[r2SCAN meta-GGA] cubic Cu₃AsS₄ [P4̄3m, No. 215], ε_biax = +2% in the (111) plane: lowest optical phonon frequency at Γ (imaginary shown as negative) = 76.72 cm^-1
[DFT (PBEsol)] tetragonal LaIr₂P₂ [I4/mmm, No. 139], under 6 GPa pressure: lowest optical phonon frequency at Γ (imaginary shown as negative) = 100.2 cm^-1
[CHGNet 0.3.0 (machine-learned potential)] cubic ZnPd₂Cu [Fm3̄m, No. 225], ε_biax = +1.6% in the (110) plane: lowest optical phonon frequency at Γ (imaginary shown as negative) = 94.76 cm^-1
[DFT (PBEsol)] tetragonal WRuIr₂ [I4/mmm, No. 139]: lowest optical phonon frequency at Γ (imaginary shown as negative) = 125.9 cm^-1, ρ_ab (phonon-limited, 300 K) = 17.46 μΩ-cm, c-axis resistivity due to electron-phonon scattering at 300 K = 12.72 μΩ-cm, e-ph coupling constant = 0.517, electron mean free path λ (300 K) = 6.748 nm
[PET-OMat-S (machine-learned potential)] rhombohedral Cd₆S₃Se₂Te [R3m, No. 160]: lowest optical phonon frequency at Γ (imaginary shown as negative) = 20.81 cm^-1, direction-averaged lattice contribution to the thermal conductivity at 300 K = 3.907 W/(m K), κ_L perpendicular to c at 300 K = 4.111 W/(m K), lattice thermal conductivity in the c direction at 300 K = 3.500 W/(m K), directionally averaged lattice thermal conductivity at 300 K without isotope scattering = 3.972 W/(m K)
[DFT (PBEsol)] Hf3TiC2N2 [P4mm]: lowest optical phonon frequency at Γ (imaginary shown as negative) = 109.8 cm^-1
[rVV10] NbS2F2 [P-1], at 2 GPa: lowest optical phonon frequency at Γ (imaginary shown as negative) = 121.8 cm^-1
[DFT (PBEsol)] orthorhombic PdSe₂F [C222₁, No. 20], +3% axial strain along [100] at fixed cross-section: lowest optical phonon frequency at Γ (imaginary shown as negative) = 59.61 cm^-1
[HSE06 hybrid DFT] cubic HfZn₇ [Fm3̄m, No. 225]: lowest optical phonon frequency at Γ (imaginary shown as negative) = 34.30 cm^-1
[DFT (PBEsol)] orthorhombic AlBAsSb [Pmm2, No. 25], ε_biax = +0.5% in the (001) plane: lowest optical phonon frequency at Γ (imaginary shown as negative) = 67.81 cm^-1, direction-averaged lattice contribution to the thermal conductivity at 300 K = 41.16 W/(m K), directionally averaged lattice thermal conductivity at 300 K without isotope scattering = 42.33 W/(m K)
[PET-OMat-S (machine-learned potential)] orthorhombic Hf₂Co₃Al [Cmmm, No. 65]: lowest optical phonon frequency at Γ (imaginary shown as negative) = 87.06 cm^-1
[rev-vdW-DF2] trigonal HfMoS₃Te [P3m1, No. 156], under 4 GPa pressure: lowest optical phonon frequency at Γ (imaginary shown as negative) = 35.08 cm^-1
[DFT (PBEsol)] cubic Sr₆ZrO₈ [Fm3̄m, No. 225], uniaxial strain ∥ [111]: +3%: lowest optical phonon frequency at Γ (imaginary shown as negative) = 60.22 cm^-1, average ε_∞ = 3.683, zero-frequency electronic refractive index (directional average) = 1.919, Δn (n_e − n_o) = 0.015
[DFT (PBEsol)] monoclinic Rb₂SrZn₂S₄ [C2/m, No. 12]: lowest optical phonon frequency at Γ (imaginary shown as negative) = 53.26 cm^-1
[vdW-DF] tetragonal BaMgAsBr [P4/nmm, No. 129]: lowest optical phonon frequency at Γ (imaginary shown as negative) = 47.96 cm^-1
[r2SCAN meta-GGA] tetragonal ordered InAs₀.₈Sb₀.₂ [I4̄m2, No. 119], +2.4% axial strain along [001] at fixed cross-section: lowest optical phonon frequency at Γ (imaginary shown as negative) = 38.60 cm^-1
[DFT (PBEsol)] trigonal Cr₂MoVN₄ [P3m1, No. 156]: lowest optical phonon frequency at Γ (imaginary shown as negative) = 164.1 cm^-1
[DFT (PBEsol)] hexagonal TiAuAl [P6₃/mmc, No. 194]: lowest optical phonon frequency at Γ (imaginary shown as negative) = 86.20 cm^-1
[SG4] orthorhombic ordered Cd₀.₂₅Hg₀.₇₅Te [Amm2, No. 38], [001]–[100] shear strain: +5.4%: lowest optical phonon frequency at Γ (imaginary shown as negative) = 17.07 cm^-1
[PET-OMat-S (machine-learned potential)] cubic Ag₃Ga [Pm3̄m, No. 221], ε_biax = +1.6% in the (111) plane: lowest optical phonon frequency at Γ (imaginary shown as negative) = 67.29 cm^-1
[DFT (PBEsol)] tetragonal Sr₂MgO₂ClBr [I4mm, No. 107]: lowest optical phonon frequency at Γ (imaginary shown as negative) = 84.00 cm^-1, average ε_∞ = 3.673, zero-frequency electronic refractive index (directional average) = 1.916, Δn (n_e − n_o) = 0.044
[DFT (PBEsol)] tetragonal AuInS₂ [P4₂/m, No. 84]: lowest optical phonon frequency at Γ (imaginary shown as negative) = 41.91 cm^-1, average ε_∞ = 5.112, zero-frequency electronic refractive index (directional average) = 2.261, Δn (n_e − n_o) = 0.162
[MACE-MPA-0 (machine-learned potential)] orthorhombic AgCu₂AsSe₄ [Pmn2₁, No. 31], at the lattice parameters of AgCu₂AsS₄: lowest optical phonon frequency at Γ (imaginary shown as negative) = -41.59 cm^-1
[DFT (PBEsol)] tetragonal Ca₂MgNAs [P4/mmm, No. 123], at the lattice parameters of Ca₂MgNSb: lowest optical phonon frequency at Γ (imaginary shown as negative) = 37.95 cm^-1